Calculations on Ag₇SiF₁₂ (space group R3̄) with DFT-r2SCAN yield a unit cell volume (hexagonal axes, 60 atoms) of 870.0 Å³ and a volume per atom of 14.50 Å³. Calculations on Cu₈Al (space group I4/mmm) with DFT-r2SCAN yield a unit cell volume of 211.0 Å³ and a number of formula units Z of 2. Calculations on ordered GaAs₀.₅Sb₀.₅ (space group Pmn2₁) with DFT-HSE06 yield a unit cell volume (16 atoms) of 413.0 Å³ and a volume per atom of 25.81 Å³. Calculations on C9H17NO3 (space group P21) with r2SCAN+rVV10 yield a unit cell volume of 483.6 Å³ and a number of atoms in the cell of 60.